Simulation summary

r2SCAN shifted to the HSE06 gap run on Sc(BF₄)₃ (#176) finished: absorption threshold for vertical transitions at α = 1 μm⁻¹ = 7.90 eV, calculated blueshift of the absorption onset from the bandgap = 0.04 eV, absorption threshold for vertical transitions at α = 10 μm⁻¹ = 7.97 eV, absorption coefficient at 589 nm from direct transitions = 0.00 per μm, theoretical maximum power conversion efficiency of a 0.5 μm thick solar cell from direct absorption = 0.0 %